First-principles data

Formula  Space group  Method  K_0 [GPa]
C8H12MnN10O2  Cc  r2SCAN+rVV10  19
MgGeF4  C2  r2SCAN+rVV10  28